crystal; space group; system; method; result
MgZnSe2; P3m1, No. 156; V(Zn) defect; r2SCAN+rVV10 with HSE06 band edges; "number of singly occupied orbitals in the +2 charge state 0.00; number of singly occupied orbitals in the -1 charge state 1; number of singly occupied orbitals in the -2 charge state 0.00"
PtGe2; Fm-3m; on the lattice of PtSn2; BEEF-vdW; softest optical mode frequency at q = 0 (negative if unstable) 40.71 cm^-1